Simulation summary

1. Li9Fe5O14 (C2), double counting: following, kelvin: 1200: PBEsol+DMFT at 1200 K, paramagnetic band gap of the paramagnetic state from DMFT 0.7 eV, maximum single-axis long-lived local moment of the paramagnetic phase from DMFT 4.6 μB, largest instantaneous local magnetic moment along one axis from DMFT 4.66 μB
2. Co2IrPd2 (I4/mmm), double counting: fixed, kelvin: 600: PBEsol+DMFT at 600 K with a fixed double counting, paramagnetic band gap of the paramagnetic state from DMFT 0.0 eV, m*/m$_{band}$ (DMFT) 2.2, γ per formula unit (DMFT) 47.3 mJ/(mol K²), maximum single-axis long-lived local moment of the paramagnetic phase from DMFT 1.0 μB, largest instantaneous local magnetic moment along one axis from DMFT 1.73 μB